First-principles data

We ran MACE-MPA-0 (machine-learned potential) on LaPtAlO6 (P312) (-3% biaxial strain in the (10-10) plane) and found that its energy relative to the unstrained cell is 13.42 meV/atom and its mean in-plane stress, positive in tension is -5.401 GPa.

We ran SevenNet-0+D3(BJ) (machine-learned potential) on InSb₃S₂Te₄ (Pm, No. 6) (biaxially strained by +1% in the (001) plane) and found that its energy relative to the unstrained cell is 0.805 meV/atom and its mean in-plane stress, positive in tension is 0.451 GPa.

When Be5STe4 (R3m) (+2% biaxial strain in the (10-10) plane) is calculated with SevenNet-l3i5 (machine-learned potential), the energy relative to the unstrained cell is 4.948 meV/atom and the mean in-plane stress, positive in tension is 1.826 GPa.

We ran CHGNet 0.3.0 (machine-learned potential) on HfSi5C6 (R3) (+3% biaxial strain in the (0001) plane, other dimensions held) and found that its energy relative to the unstrained cell is 24.58 meV/atom and its mean in-plane stress, positive in tension is 11.37 GPa.

When K₂SrCd₂Te₄ (C2/m, No. 12) (biaxially strained by -1.6% in the (010) plane) is calculated with r²SCAN, the energy relative to the unstrained cell is 2.645 meV/atom and the mean in-plane stress, positive in tension is -0.646 GPa.

We ran GGA-PBEsol on In₂Al₂NP₃ (Pmm2, No. 25) (-1.5% uniaxial deformation along [010]) and found that its energy relative to the unstrained cell is 1.850 meV/atom and its uniaxial stress, positive in tension is -1.954 GPa.

We ran rVV10 on C₆H₂F₄O₂ (P2₁/c, No. 14) (biaxially strained by +1% in the (010) plane) and found that its energy relative to the unstrained cell is 0.254 meV/atom and its mean in-plane stress, positive in tension is 0.385 GPa.

When MgAg₂SnS₄ (P4̄2m, No. 111) (biaxially strained by -1% in the (001) plane) is calculated with GGA-PBEsol, the energy relative to the unstrained cell is 0.756 meV/atom and the mean in-plane stress, positive in tension is -0.494 GPa.

We ran r²SCAN on Mg₂Cd₃S₄Se (R3m, No. 160) (biaxially strained by -0.75% in the (101̄0) plane) and found that its energy relative to the unstrained cell is 0.708 meV/atom and its mean in-plane stress, positive in tension is -0.608 GPa.

When Cu₂TiSeTe₂ (Cmc2₁, No. 36) (-0.5% uniaxial deformation along [010]) is calculated with BEEF-vdW, the energy relative to the unstrained cell is 0.133 meV/atom and the uniaxial stress, positive in tension is -0.348 GPa.

When Sr₂TeI₂ (P3̄m1, No. 164) (biaxially strained by +2% in the (0001) plane, cell otherwise fixed) is calculated with LDA, the energy relative to the unstrained cell is 4.147 meV/atom and the mean in-plane stress, positive in tension is 0.931 GPa.

When GeSiC2 (P-6m2) (+1.5% uniaxial strain along [1-100], other dimensions held) is calculated with rev-vdW-DF2, the energy relative to the unstrained cell is 4.811 meV/atom and the uniaxial stress, positive in tension is 6.807 GPa.